At the DFT-r2SCAN level, cubic BaSnO3 (600 K) shows a phonon frequency at which cumulative κ_lat reaches 50% of the total of 90 cm^-1 and a phonon frequency at which cumulative κ_lat reaches 90% of the total of 293 cm^-1. According to DFT (LDA), magnesiochromite (MgCr2O4) (remark: in its own antiferromagnetic order) has a net spin moment of 0.00 μ_B/atom. According to HSE06 + SOC, electrons in Na2S·5H2O in Cmcm has a Seebeck coefficient S at T = 300 K and doping concentration 1e+18 cm⁻³ of -384 μV/K, a Seebeck coefficient S at T = 300 K and doping concentration 1e+19 cm⁻³ of -195 μV/K and a Seebeck coefficient S at T = 300 K and doping concentration 1e+20 cm⁻³ of -59 μV/K. At the DFT-r2SCAN level, rhombohedral V2Mo2Al3 in R-3m, rhombohedral shows an optical dielectric constant (real part, 633 nm) of 4.2 and an imaginary part of the dielectric function at 633 nm of 27. According to DFT-r2SCAN, InGa5P3Sb3 in P3m1 (on the lattice of InAl5P3Sb3) (remark: without LO-TO splitting) has a highest optical phonon frequency at Γ of 350 cm^-1. At the DFT-PBEsol level, the neutral platinum self-interstitial in rhombohedral Pt3Ag3Te8 in R-3m, rhombohedral (supercell of 28 atoms) shows an average DOS within approximately ±0.4 eV of the Fermi level of 0.492 states/eV per atom. According to r²SCAN+rVV10, AlTe in P63/mmc has a r2SCAN-BTE κl ∥ a at 300 K of 24.10 W/m-K, a BTE-calculated b-direction phonon thermal conductivity κph at 300 K in r2SCAN of 24.10 W/m-K, a lattice thermal conductivity along [001] at 300 K obtained by solving the BTE with r2SCAN force constants of 1.75 W/m-K, a phonon mean free path at which the normalized cumulative κL reaches 0.5 (BTE with r2SCAN, T = 300 K) of 100.8 nm, a mean κ_lat at 300 K with no phonon–isotope scattering (r2SCAN phonon BTE) of 18.78 W/m-K and a fractional four-phonon contribution to the inverse lifetime of heat-carrying phonons at 300 K from Boltzmann transport theory at the r2SCAN level of 16.0 %. At the DFT-r2SCAN level, cubic NbCo4Al in F-43m, cubic shows an average DOS within approximately ±0.4 eV of the Fermi level of 0.968 states/eV per atom, a spin polarisation near the Fermi level of -48.57 % and a highest spin moment of any atom of 1.670 Bohr magnetons. At the r²SCAN+U level, orthorhombic Sr2YAlCr2O7 in Ima2, orthorhombic shows a main component Vzz of the EFG tensor at Al of -3.01 ×10²¹ V/m², a (Vxx − Vyy)/Vzz at the Al site of 0.11, a magnitude of e²qQ/h at the Al site of 10.7 MHz, a highest-frequency Al NQR line of 3.20 MHz, a main component Vzz of the EFG tensor at Cr of 3.96 ×10²¹ V/m² and a (Vxx − Vyy)/Vzz at the Cr site of 0.21. According to DFT-HSE06, cubic Cs6TeSO8F2 in F-43m, cubic (+1.5% biaxial strain parallel to (111)) has a calculated band gap of 4.12 eV. At the r²SCAN + SOC level, rhombohedral SrIn2P2 in R-3m, rhombohedral (remark: The undoped crystal's own electrons and holes change the coefficient by 10 μV/K or more up to 10¹⁸ per cm³ at 900 K, and the second set's often at heavier doping and lower temperature too. Those values hang on the gap, and on giving electrons and holes the same relaxation time. r2SCAN usually makes a gap too narrow. HSE06 gives these bands a gap of 0.95 eV) shows a thermoelectric power of the undoped crystal at 600 K with density-of-states scattering of -453 μV/K and a thermoelectric power of the undoped crystal at 900 K with density-of-states scattering of -187 μV/K. At the DFT-HSE06 level, SrScOsO6 in P312 shows a maximum absolute local magnetic moment on Os (atomic-sphere integration) of 0.43 Bohr magnetons.